Calculated properties

According to r²SCAN, Ca2Gd3Si3O13 (space group #176) (remark: the magnetic order is undecided) has a magnetic moment of 8.00 μB per formula unit.
According to r²SCAN, LiAlSi (space group #129) has a magnetic moment of 0.00 μB per formula unit.
According to r²SCAN, KAgZrS3 (space group P21/m) has a magnetic moment of 0.00 μB per formula unit.
At the r²SCAN level, TlCuZrF7 (space group Cmcm) shows a magnetic moment of 0.00 μB per formula unit.
According to r²SCAN, WMn2InB4 (space group Pmmm) (remark: another spin order may be lower) has a magnetic moment of 4.19 μB per formula unit.
According to GGA-PBEsol, Li2CuNi5 (space group #139) (remark: another spin order may be lower) has a magnetic moment of 1.39 μB per formula unit.
According to HSE, Re3Se4Te2 (space group P-3m1) (remark: another spin order may be lower) has a magnetic moment of 6.18 μB per formula unit.
At the r²SCAN level, rock-salt terbium monoarsenide (remark: doubtful: the cell isn't fully relaxed; other calculations of this phase find no net moment) shows a magnetic moment of 6.00 μB per formula unit.
At the r2SCAN+rVV10 level, YP (space group P-6m2) shows a magnetic moment of 0.00 μB per formula unit.
According to HSEsol, FeCo4Ge3 (space group #123) (remark: another spin order may be lower) has a magnetic moment of 8.23 μB per formula unit.
At the r²SCAN level, Er2OsAl4Si2 (space group #139) (remark: 4f moments left out) shows a magnetic moment of 0.00 μB per formula unit.
At the r²SCAN level, CaTe2 (space group #58) shows a magnetic moment of 0.00 μB per formula unit.
At the r²SCAN level, HfTc3B2 (space group P6/mmm) shows a magnetic moment of 0.00 μB per formula unit.
At the r²SCAN level, Fe3Co2Al (space group P4/mmm) (remark: the magnetic order is undecided) shows a magnetic moment of 10.59 μB per formula unit.
At the PBEsol+SOC level, BaNdV2O5 (space group #123) (remark: another spin order may be lower) shows a magnetic moment of 3.51 μB per formula unit.
According to r²SCAN, Zr4FeCu3 (space group #123) has a magnetic moment of 2.20 μB per formula unit.
According to r2SCAN+U, InCrF3 (space group I4/mcm) has a magnetic moment of 0.00 μB per formula unit.
At the r²SCAN level, Ti9C7Bi2 (space group #164) shows a magnetic moment of 0.00 μB per formula unit.
According to r²SCAN, Ti2NbVO8 (space group #35) (remark: another spin order may be lower) has a magnetic moment of 2.00 μB per formula unit.
According to r²SCAN, SmRu2Si2 (space group #129) (remark: 4f moments left out) has a magnetic moment of 0.00 μB per formula unit.
According to r2SCAN+rVV10, Hf2NCl2 (space group P-3m1) has a magnetic moment of 0.00 μB per formula unit.
According to r²SCAN, Rb2KRuF6 (space group #225) (remark: another spin order may be lower) has a magnetic moment of 1.0 μB per formula unit.
According to HSE, dipotassium manganese tetrafluoride (K2MnF4) (space group #139) has a magnetic moment of 0.00 μB per formula unit.
According to vdW-DF3-opt2, Ni2VGa (space group #225) has a magnetic moment of 0.00 μB per formula unit.